Computed values

Calculations on MnFe8Ni3 (Pmmm) with SevenNet-0 (machine-learned potential) yield a lowest optical-branch frequency at the BZ center (negative for an imaginary mode) of 46.62 cm^-1.
With PBEsol, we obtain for As4SiS8 (F-43m) a lowest optical-branch frequency at the BZ center (negative for an imaginary mode) of 63.53 cm^-1, a direction-averaged optical dielectric constant of 11.33, a direction-averaged n(0) of 3.366 and an optical birefringence (extraordinary minus ordinary) of 0.000.